Simulation summary

Fe6ZnSi (P4/mmm, no. 123) by r²SCAN (remark: doubtful: it relaxed to a cell whose proportions differ from the given one's by over 8%; another spin order may be lower) => net magnetic moment 14.83 μB per formula unit
MoSbF6 (R-3, no. 148) by HSE (remark: doubtful: it relaxed to a cell whose proportions differ from the given one's by over 8%; another spin order may be lower) => total spin moment 3.00 μB/formula unit
PbMnZnF6 (P312) by r²SCAN (remark: another spin order may be lower) => total magnetic moment 5.00 μB/formula unit
Li4Sr3Ge2Sb2 (Immm, no. 71) by r2SCAN+rVV10 => magnetic moment 0.00 μB/formula unit
ZnAu2O4 (C2/m, no. 12) by HSEsol => magnetic moment 0.00 μB/formula unit
GdCdGa (P6_3/mmc, no. 194) by r²SCAN (remark: another spin order may be lower) => M_tot per f.u. 7.51 μB
Li2HfTeO6 (R3) by HSE => net magnetic moment 0.00 μB per formula unit
RbIrWO6 (Imma, no. 74) by r²SCAN => magnetic moment 0.00 μB per formula unit
Cr4Fe (I4/m, no. 87) by TM (remark: another spin order may be lower) => magnetic moment 1.96 μB per formula unit
Ce2(SeO3)3 (Pnma, no. 62) by r2SCAN+U => net magnetic moment 2.00 μB per formula unit
KBS2 (R-3c, no. 167) by r2SCAN+rVV10 => net magnetic moment 0.00 μB per formula unit
CuSn(OH)6 (P-1, no. 2) by r2SCAN+rVV10 (remark: the magnetic order is undecided) => total spin moment 0.00 μB/formula unit
Li3Ag4CuCd4In8S20 (I-4, no. 82) by r²SCAN => magnetic moment per formula unit 0.00 μB
KZr4N5 (R-3m, no. 166) by GGA-PBEsol => M_tot per f.u. 0.00 μB
CsFeO2 (P2_13, no. 198) by GGA-PBEsol => net moment per formula unit 0.00 μB
LiI (P3m1, no. 156) by HSE => magnetic moment per formula unit 0.00 μB
SrGa2Se2S2 (Cccm) by r2SCAN+rVV10 => total spin moment per formula unit 0.00 μB
DyMgSn (I4/mmm) by r2SCAN+rVV10 (remark: 4f moments left out) => total magnetic moment 0.00 μB per formula unit
SrReO3 (Pm-3m, no. 221) by r²SCAN => total magnetic moment per formula unit 0.00 μB
Y2FeCrO6 (P2_1/c, no. 14) by r2SCANh => M_tot per f.u. 0.00 μB
Pb2TiTcO6 (Pm, no. 6) by r²SCAN => total magnetic moment 0.00 μB per formula unit
Bi17Sc6AlO36 (P1, no. 1) by r2SCANh => total spin moment 0.00 μB/formula unit
MoMn (Cmmm) by WC (remark: another spin order may be lower) => total magnetic moment 1.38 μB per formula unit
In2O (P-3m1, no. 164) by HSE06+D3 => M_tot per f.u. 0.00 μB
rock-salt CrN by PW91 (remark: not the ground state) => magnetic moment per formula unit 2.08 μB
Mn2NbSbO8 (Imm2, no. 44) by GGA-PBE => total spin moment per formula unit 0.00 μB
CaHf7S12 (C2/m, no. 12) by r²SCAN => net moment 0.00 μB/formula unit
GeNbOBr5 (Cm, no. 8) by r²SCAN => magnetic moment per formula unit 0.00 μB
AuZn2InSb8 (P2_1, no. 4) by r²SCAN => total magnetic moment per formula unit 0.00 μB
Ca2AlVO5 (Ima2, no. 46) by r²SCAN => M_tot per f.u. 0.00 μB
Mn2FeBe3 (R-3m, no. 166) by GGA-PBE => magnetic moment 0.00 μB per formula unit
Ag2Ir2O7 (Fd-3m) by r²SCAN (remark: the magnetic order is undecided) => net moment 1.36 μB/formula unit